Q: What does PBE give for SnSiGeC (R3m, No. 160)?
A: The unit cell volume (hexagonal axes) is 228.7 Å³ and the number of formula units Z is 3.

Task: estimate the r2SCAN result for Hg2SnSiP4 (I-4, No. 82).
Answer: unit cell volume (16 atoms) 371.7 Å³

Q: What does r2SCAN+rVV10 give for AgPbCl3 (R3c, No. 161)?
A: The unit cell volume (hexagonal axes) is 812.1 Å³ and the number of atoms in the cell is 30.

Task: estimate the MACE-MPA-0 (machine-learned potential) result for TiSi (Cmmm).
Answer: unit cell volume (4 atoms) 57.73 Å³ and volume per atom 14.43 Å³

Q: What does PET-OMAD-S (machine-learned potential) give for MoRu (P4/nmm)?
A: The unit cell volume (4 atoms) is 58.55 Å³.

Q: What does PBEsol give for B2 RhAl?
A: The unit cell volume is 26.26 Å³ and the number of atoms in the cell is 2.

Q: What does r2SCAN give for CrRe2O6 (P42/mnm, No. 136)?
A: The unit cell volume (18 atoms) is 187.4 Å³.

Q: What does r2SCAN+rVV10 give for C9H22ClNO6 (P-1, No. 2)?
A: The unit cell volume is 594.4 Å³ and the number of formula units Z is 2.

Task: estimate the LAK result for In4GaScN6 (P3, No. 143).
Answer: unit cell volume 181.9 Å³ and number of formula units Z 1

Q: What does r2SCAN give for Pd2Be (R-3m, No. 166)?
A: The unit cell volume (hexagonal axes, 9 atoms) is 115.4 Å³.

Q: What does PET-OMat-S (machine-learned potential) give for L21 MnFe2Si?
A: The unit cell volume is 173.7 Å³ and the number of formula units Z is 4.

Q: What does r2SCAN give for Si4AsN3O2 (P1, No. 1)?
A: The unit cell volume is 134.7 Å³ and the number of atoms in the cell is 10.

Task: estimate the r2SCAN+rVV10 result for CaLaPtCu (Amm2, No. 38).
Answer: unit cell volume (8 atoms) 191.0 Å³

Q: What does HSEsol give for Mg2HfIn (P4/mmm, No. 123)?
A: The unit cell volume is 82.46 Å³ and the number of formula units Z is 1.

Task: estimate the r2SCAN result for RbLiS (P4/nmm).
Answer: unit cell volume 142.3 Å³ and number of atoms in the cell 6

Q: What does MACE-MPA-0 (machine-learned potential) give for PdAu (Pm-3m, No. 221)?
A: The unit cell volume is 33.75 Å³ and the number of formula units Z is 1.

Q: What does r2SCAN+rVV10 give for RbLuTeS (R3m, No. 160)?
A: The unit cell volume (hexagonal axes) is 362.8 Å³, the number of atoms in the cell is 12 and the volume per atom is 30.23 Å³.

Q: What does HSE06 give for KTlI2 (R-3m, No. 166)?
A: The unit cell volume (hexagonal axes) is 544.9 Å³ and the number of formula units Z is 3.

Q: What does r2SCAN give for ordered Rb0.2Cs0.8F (C2/m, No. 12)?
A: The unit cell volume is 523.5 Å³ and the number of atoms in the cell is 20.

Task: estimate the PBE result for BiSbAs2O10 (P-1).
Answer: unit cell volume (Z = 1) 207.8 Å³

Q: What does HSE03 give for tetragonal YC2 (I4/mmm, No. 139)?
A: The unit cell volume (6 atoms) is 82.99 Å³.

Q: What does PBEsol give for TaNbW2 (P2/m)?
A: The unit cell volume is 65.83 Å³ and the number of atoms in the cell is 4.

Task: estimate the HSE06 result for InAl2P3 (I-4m2).
Answer: unit cell volume 264.6 Å³, number of atoms in the cell 12 and volume per atom 22.05 Å³

Q: What does PET-OMAD-S+D3(BJ) (machine-learned potential) give for Sb4Se2S3 (C2/c, No. 15)?
A: The unit cell volume is 957.2 Å³, the number of atoms in the cell is 36 and the volume per atom is 26.59 Å³.